Simulation summary

Calculations on Ba2GaSn2 (C2/m) with r²SCAN yield a resistivity × MFP, worst axis of 105 ×10⁻¹⁶ Ω m².

Calculations on Al3Ca2Ru (R-3m) with r²SCAN yield a resistivity × MFP, worst axis of 16.9 ×10⁻¹⁶ Ω m² and a transport spin polarization of 18 %.

Calculations on Ca4MgAg5 (P4/mmm) with r²SCAN yield a resistivity × MFP, worst axis of 12.1 ×10⁻¹⁶ Ω m².

Calculations on NiI2F2 (Cmmm) with r2SCAN+U+rVV10 yield a resistivity × MFP, worst axis of 32.0 ×10⁻¹⁶ Ω m² and a transport spin polarization of -6 %.

With r2SCAN+rVV10, we obtain for As3BiSb2Y6 (C2/m) a resistivity × MFP, worst axis of 73.3 ×10⁻¹⁶ Ω m².

With r²SCAN, we obtain for Ga3Hf4Rh (Pmm2) a resistivity × MFP, worst axis of 41.1 ×10⁻¹⁶ Ω m².

Calculations on Ni5YZn7 (Imm2) with r²SCAN yield a resistivity × MFP, worst axis of 22.8 ×10⁻¹⁶ Ω m².

With r²SCAN, we obtain for Au4Ca3Sn2Zn2 (P-3m1) a resistivity × MFP, worst axis of 27.0 ×10⁻¹⁶ Ω m².

Calculations on O5PPdSr (C2/c) with r²SCAN yield a resistivity × MFP, worst axis of 588 ×10⁻¹⁶ Ω m².

With r²SCAN, we obtain for Ga3Ir4Zr (P4/mmm) a resistivity × MFP, worst axis of 21.3 ×10⁻¹⁶ Ω m².

Calculations on CaNbPd6 (P4/mmm) with r²SCAN yield a resistivity × MFP, worst axis of 51.9 ×10⁻¹⁶ Ω m².

Calculations on FeSn2Y (P-1) with r²SCAN yield a resistivity × MFP, worst axis of 92.4 ×10⁻¹⁶ Ω m².

With r²SCAN, we obtain for P3Sc5 (P6_3/mcm) a resistivity × MFP, worst axis of 28.0 ×10⁻¹⁶ Ω m².

Calculations on CrZr3S8 (R-3m) with r2SCAN+rVV10 yield a resistivity × MFP, worst axis of 72.6 ×10⁻¹⁶ Ω m².

With r²SCAN, we obtain for AuIn3Pt2Sc3 (P-62m) a resistivity × MFP, worst axis of 40.2 ×10⁻¹⁶ Ω m².

With r²SCAN, we obtain for MoCoIr2 (Amm2) a resistivity × MFP, worst axis of 28.2 ×10⁻¹⁶ Ω m².